chromium monogermanide [P2$_1$3, cubic] by DFT-r2SCAN => average linear TEC at T = 100 K 15.1 ppm/°C, average linear TEC at T = 200 K 21.0 ppm/°C, average linear TEC at T = 300 K 23.0 ppm/°C, average linear TEC at T = 400 K 23.0 ppm/°C, average linear TEC at T = 500 K 23.0 ppm/°C, average linear TEC at T = 700 K 24.0 ppm/°C
Zr$_3$SiN(130) surface [Cmcm, orthorhombic] by the study of adsorption in HSE06+D4 (starting from r2SCAN's structures) => ΔE$_{ads}$ of H (HSE06-D4) -1.66 eV, adsorption energy E$_{ads}$ of OH calculated using HSE06 with the D4 dispersion correction -2.70 eV, ΔΔE_ads(H − OH) with the D4-corrected HSE06 hybrid functional 1.03 eV
VRb$_2$AgO$_4$ [I$\bar{4}$2m, tetragonal], pressurized to 2.5 GPa by DFT-HSE06 => theoretical band gap E$_g$ 3.89 eV
YNiAl3 [Pnma] by DFT-r2SCAN => minimum Ni–Al interatomic distance 2.34 Å, minimum Y–Al interatomic distance 3.02 Å